Q: What does r²SCAN+rVV10 give for MgNiIn4 in P4/mmm?
A: The bandwidth of hyperbolic dispersion is 0.00 eV, the C*ab is 1, the L* is 87, the colour coordinate a* is 0.00, the b* is -1 and the lowest principal plasma energy is 5.63 eV.

Q: What does r2SCAN give for zirconium gallium sulfide (Zr₄Ga₂S) in No. 55?
A: The bandwidth of hyperbolic dispersion is 0.00 eV, the C*ab is 1, the L* is 75.2, the colour coordinate a* is -1, the b* is 0.0 and the lowest principal plasma energy is 2.23 eV.

Task: estimate the r2SCAN result for indium oxide (In₉O₈) in No. 225.
Answer: bandwidth of hyperbolic dispersion 0.00 eV, C*ab 16, L* 56, colour coordinate a* 1, b* -16 and lowest principal plasma energy 2.47 eV

Task: estimate the r2SCAN result for Ca₆MgNiPt intermetallic in No. 71.
Answer: bandwidth of hyperbolic dispersion 0.00 eV, C*ab 7, L* 84, colour coordinate a* -1, b* 7 and lowest principal plasma energy 2.48 eV

Task: estimate the r²SCAN+rVV10 result for stannite Cu₂CdSnSe₄ in No. 121.
Answer: bandwidth of hyperbolic dispersion 0.00 eV, C*ab 2, L* 57, colour coordinate a* -1, b* -2 and flat-surface solar absorptance 71 %

Q: What does r2SCAN give for Nb5W3 in P4/mmm?
A: The bandwidth of hyperbolic dispersion is 0.00 eV, the C*ab is 2, the L* is 80.4, the colour coordinate a* is 1, the b* is 1 and the lowest principal plasma energy is 6.03 eV.

Q: What does r²SCAN+rVV10 give for Ba₃NTe in No. 194?
A: The bandwidth of hyperbolic dispersion is 0.00 eV, the C*ab is 13, the L* is 53, the colour coordinate a* is 2, the b* is -13 and the lowest principal plasma energy is 2.52 eV.

Task: estimate the r2SCAN result for CsAu₃ intermetallic in No. 166.
Answer: bandwidth of hyperbolic dispersion 1.21 eV, C*ab 3, L* 74, colour coordinate a* 3, b* 1 and lowest principal plasma energy 2.17 eV